AgCuCdGeSe4 (space group I-4), electrons by HSE06 + spin-orbit coupling -> maximum power factor divided by relaxation time at room temperature 1.2 ×10¹⁰ W/(m K² s), maximum power factor divided by relaxation time at 600 K 3.2 ×10¹⁰ W/(m K² s), maximum power factor divided by relaxation time at 900 K 8.4 ×10¹⁰ W/(m K² s)
orthorhombic Fe2Ca2O7 (space group Imma) by r2SCAN+U -> calculated VBM–CBM gap 0.00 eV
Ta2VC (space group P63/mmc) by HSE06 -> softest optical mode frequency at q = 0 (negative if unstable) -160.4 1/cm
tetragonal BiZrY (space group I4/mmm), (100) facet, t_film = 8.5 Å by mBEEF -> vacuum work function 3.74 eV